DFT results

formula  space group  method  calculated bandgap [eV]
Pt5IrSe12  C2/m  r2SCAN+rVV10  0.00